DFT results

rVV10 run on C4MnNSe5 (C2/c) finished: unit-cell volume (44 atoms) = 1072 Å³
DFT-r2SCAN run on Ca4GaNbO8 (P2_1/c) finished: unit-cell volume (56 atoms) = 748.7 Å³
DFT-r2SCAN run on Li5BrO6 (C2/m) finished: volume of the unit cell (Z = 2) = 201.8 Å³
PET-MAD-S 1.6 (machine-learned potential) run on TlBiSeTe (R3m) finished: volume of the unit cell (hexagonal axes, Z = 3) = 395.5 Å³
DFT-r2SCAN run on MgPdAu (P6_3/mmc) finished: cell volume V (Z = 2) = 98.52 Å³, volume per atom = 16.42 Å³
r2SCAN+D3(BJ) run on GaSiTe3 (C2/m) finished: conventional cell volume = 585.4 Å³, number of formula units Z = 4
PET-OMat-S+D3(BJ) (machine-learned potential) run on Cd4SeTe3 (Pmm2) finished: cell volume = 264.8 Å³, number of formula units Z = 1
PET-OMat-S (machine-learned potential) run on ScAlN2 (Pmmn) finished: unit cell volume (8 atoms) = 80.42 Å³